When Ru4Si7 (R3, rhombohedral) is calculated with DFT-r2SCAN, the unit cell volume (hexagonal axes, Z = 3) is 479.8 Å³ and the volume per atom is 14.54 Å³.